DFT results

| formula | symmetry | functional | result |
|---|---|---|---|
| PbNi3SnS2 (lead nickel tin sulfide) | R-3m | DFT-PBE | unit cell volume (hexagonal axes, Z = 3) 368.3 Å³ |
| rock-salt PbTe | - | DFT-PBE | unit cell volume (8 atoms) 283.4 Å³ |
| Al6N3As2P | Cm | DFT-r2SCAN | cell volume 366.4 Å³; number of formula units Z 2 |
| Ca2Cd2ZnTe5 | R3m | DFT-HSE06 | unit cell volume (hexagonal axes) 1123 Å³; number of formula units Z 3 |
| TiRu3B2 (titanium ruthenium boride) | Pnma | DFT-r2SCAN | cell volume V 809.3 Å³; number of formula units Z 12 |
| In2O2(CO3) | Pnma | DFT-HSE06 | unit cell volume 395.8 Å³; number of formula units Z 4 |
| CuGaO2 (copper gallium oxide) | Pna21 | DFT-r2SCAN | cell volume (Z = 4) 190.6 Å³ |
| Ga4AlN5 | I-4 | DFT-r2SCAN | unit cell volume 223.5 Å³; number of formula units Z 2 |
| Rh-Pd compound Rh3Pd | P4/mmm | DFT-r2SCAN | cell volume (4 atoms) 56.08 Å³ |
| Ni-Cu-Al compound NiCu4Al2 | R-3m | DFT-PBEsol | cell volume (hexagonal axes) 248.8 Å³; number of atoms in the cell 21; volume per atom 11.85 Å³ |
| AlBNSb | Pmm2 | PBE+D3(BJ) | unit-cell volume 57.09 Å³; number of formula units Z 1 |
| ZrMoN2 (zirconium molybdenum nitride) | P-6m2 | DFT-PBE | unit cell volume (Z = 1) 44.17 Å³; volume per atom 11.04 Å³ |
| TiSeO5 | C2/c | DFT-PBEsol | unit cell volume 377.7 Å³; number of formula units Z 4 |
| Pd5Ag2Si3 (palladium silver silicide) | P1 | DFT-r2SCAN | unit-cell volume 1192 Å³; number of atoms in the cell 80 |
| Hf4CuAg3Ge8 (hafnium copper silver germanide) | I-42m | PET-OMat-S (machine-learned potential) | volume of the unit cell 566.5 Å³; number of atoms in the cell 32 |
| K2NiF4-type K2CoF4 | - | DFT-PBEsol | unit cell volume 210.7 Å³; number of atoms in the cell 14 |
| Zr-Hf-Ta-Co compound ZrHfTa3Co | I4/mmm | DFT-r2SCAN | cell volume V (Z = 4) 430.8 Å³; volume per atom 17.95 Å³ |
| Ag2HfSeO6 | Fm-3m | DFT-r2SCAN | volume of the conventional unit cell 454.5 Å³; number of formula units Z 4; volume per atom 11.36 Å³ |
| Mn-Pd-Ni compound MnPdNi10 | C2/m | HSEsol | unit-cell volume 271.9 Å³; number of atoms in the cell 24 |
| Ga5N3O3 | Pmm2 | r2SCAN50 | cell volume V (11 atoms) 131.8 Å³ |
| AgAs (silver arsenide) | P-3m1 | DFT-r2SCAN | unit cell volume 88.49 Å³; number of atoms in the cell 4 |
| Cd2MnI2Cl4 | C2/m | rVV10 | unit-cell volume (Z = 2) 524.9 Å³; volume per atom 29.16 Å³ |
| beta-PbO2 | - | B3LYP | volume of the unit cell 86.46 Å³; number of formula units Z 2 |
| BiSb2S5 | C2/m | r2SCAN+rVV10 | cell volume V (Z = 4) 802.9 Å³ |
| Fe-Zn compound Fe3Zn | R-3m | MACE-MPA-0 (machine-learned potential) | unit cell volume (hexagonal axes) 146.1 Å³; number of formula units Z 3 |
| MgPaF6 (magnesium protactinium fluoride) | I4/m | DFT-r2SCAN | cell volume V (16 atoms) 285.8 Å³; volume per atom 17.86 Å³ |
| NiAl2Cl8 (nickel aluminum chloride) | C2/c | r2SCAN+U+rVV10 | unit cell volume (44 atoms) 1076 Å³ |
| NiSe (nickel selenide) | R-3m | rVV10 | unit cell volume (hexagonal axes) 223.7 Å³; number of atoms in the cell 12 |
| NbGaF3 (niobium gallium fluoride) | Pm-3m | SCAN | unit cell volume (Z = 1) 77.55 Å³ |
| MgTiIrAl | F-43m | DFT-PBEsol | unit cell volume 237.5 Å³; number of formula units Z 4 |
| LiO2 (lithium oxide) | P42/mnm | DFT-PBEsol | volume of the unit cell 56.86 Å³; number of formula units Z 2; volume per atom 9.477 Å³ |
| Cu-In compound CuIn | P-6m2 | DFT-PBEsol | volume of the conventional unit cell 34.22 Å³; number of atoms in the cell 2 |